At the the study of doping limits (r²SCAN+rVV10, against HSE06's band edges) level, Ba2 Br1 Sb1 (space group R-3m) shows a depth of the n-type pinning level below the bottom of the conduction band of -0.43 eV and a p-type doping limit above the VBM of 0.35 eV.